Computed values

AgCuLa2 [Fm-3m] / PBEsol / elastic constant C44 21.49 GPa / Poisson's ratio (Hill average) 0.379 / longitudinal speed of sound in a polycrystal 3.280 km/s / transverse speed of sound in a polycrystal 1.446 km/s / elastic Debye temperature 165.3 K
Mo5N3W [P3m1] / MACE-MPA-0 (machine-learned potential) / elastic constant C44 67.59 GPa / Poisson's ratio (Hill average) 0.390 / longitudinal speed of sound in a polycrystal 6.274 km/s / transverse speed of sound in a polycrystal 2.665 km/s / elastic Debye temperature 393.2 K
Na2RhO2F [P-3m1] / PET-OMat-S (machine-learned potential) / elastic constant C44 45.36 GPa / Poisson's ratio (Hill average) 0.252 / longitudinal speed of sound in a polycrystal 5.893 km/s / transverse speed of sound in a polycrystal 3.392 km/s / elastic Debye temperature 495.7 K
CrFe4V [F-43m] / r2SCAN (remark: doubtful) / elastic constant C44 98.82 GPa / largest spin moment on one atom 3.164 μB / Poisson's ratio (Hill average) 0.233 / longitudinal speed of sound in a polycrystal 6.236 km/s / transverse speed of sound in a polycrystal 3.681 km/s / elastic Debye temperature 517.4 K
magnesium hafnate (MgHfO3) [R-3] / SevenNet-0 (machine-learned potential) / elastic constant C44 65.45 GPa / highest zone-centre vibration of the computed cell 626.2 cm⁻¹ / Poisson's ratio (Hill average) 0.297 / longitudinal speed of sound in a polycrystal 5.774 km/s / transverse speed of sound in a polycrystal 3.102 km/s / elastic Debye temperature 454.1 K
Al3Ti4 [I4/mmm] / PET-OMat-S (machine-learned potential) / elastic constant C44 51.49 GPa / Poisson's ratio (Hill average) 0.343 / longitudinal speed of sound in a polycrystal 6.165 km/s / transverse speed of sound in a polycrystal 3.014 km/s / elastic Debye temperature 394.5 K
tetragonal TlInTe2 [I4/mcm] / PET-OMAD-S (machine-learned potential) / elastic constant C44 13.46 GPa / Poisson's ratio (Hill average) 0.269 / longitudinal speed of sound in a polycrystal 2.327 km/s / transverse speed of sound in a polycrystal 1.307 km/s / elastic Debye temperature 137.1 K; vs experiment: Debye temperature 148 K (TlSe type)
rutile germanium dioxide [P42/mnm] / PBEsol / elastic constant C44 142.0 GPa / Poisson's ratio (Hill average) 0.258 / longitudinal speed of sound in a polycrystal 8.133 km/s / transverse speed of sound in a polycrystal 4.646 km/s / elastic Debye temperature 727.6 K; vs experiment: C44 161.5 GPa (rutile structure, 298 K), Poisson's ratio 0.26 (tetragonal), longitudinal speed of sound 8.56 km/s (rutile, 298 K), transverse speed of sound 4.9 km/s (rutile, 298 K), Debye temperature 870 K (tetragonal)
BrLa2O4Sm [P4/mmm] / MACE-MPA-0 (machine-learned potential) / elastic constant C44 2.59 GPa / Poisson's ratio (Hill average) 0.346
CsCuNa2O2 [I4/mmm] / SevenNet-l3i5 (machine-learned potential) / elastic constant C44 2.77 GPa / Poisson's ratio (Hill average) 0.378
CoRu3TaTi3 [P4mm] / MACE-MPA-0 (machine-learned potential) / elastic constant C44 67.01 GPa / Poisson's ratio (Hill average) 0.344 / longitudinal speed of sound in a polycrystal 5.631 km/s / transverse speed of sound in a polycrystal 2.749 km/s / elastic Debye temperature 376.4 K
BaSiZn2 [R-3m] / MACE-MPA-0 (machine-learned potential) / elastic constant C44 20.95 GPa / Poisson's ratio (Hill average) 0.298 / longitudinal speed of sound in a polycrystal 3.606 km/s / transverse speed of sound in a polycrystal 1.935 km/s / elastic Debye temperature 220.8 K